DFT results

Formula, Symmetry, Method, Result
Nb2ScSi, P4/mmm, r2SCAN meta-GGA, unit cell volume (Z = 1) 69.74 Å³; volume per atom 17.43 Å³
Al4Si2C5, R-3m, r2SCAN+rVV10, unit cell volume (hexagonal axes) 358.1 Å³; number of formula units Z 3
hcp Ru, P63/mmc, DFT (PBEsol), cell volume V 26.62 Å³; number of atoms in the cell 2; volume per atom 13.31 Å³
C40 TaSi2, P6422, PET-OMAD-S (machine-learned potential), cell volume V 128.8 Å³; number of atoms in the cell 9
NbW3, P4/mmm, HISS, volume of the conventional unit cell 64.63 Å³; number of atoms in the cell 4; volume per atom 16.16 Å³
NaScBa2O4, P4/mmm, DFT (PBEsol), unit cell volume (8 atoms) 147.1 Å³
PbCa2O4, Pbam, r2SCAN+rVV10, unit cell volume 191.1 Å³; number of formula units Z 2
double perovskite Cs2NaFeCl6, Fm-3m, r2SCAN meta-GGA, unit-cell volume (Z = 4) 1113 Å³; volume per atom 27.83 Å³
Cu3BaO4, Cmmm, N12, unit-cell volume 237.2 Å³; number of atoms in the cell 16; volume per atom 14.82 Å³
CaMg3Rh4N4, I-42m, HSE06 hybrid DFT, unit cell volume 330.7 Å³; number of formula units Z 2
SnTiSrBaO6, Pmmm, MACE-MPA-0 (machine-learned potential), unit-cell volume (10 atoms) 134.2 Å³; volume per atom 13.42 Å³
AlNaMg2Se4, I-42m, r2SCAN meta-GGA, unit-cell volume (Z = 2) 422.3 Å³; volume per atom 26.40 Å³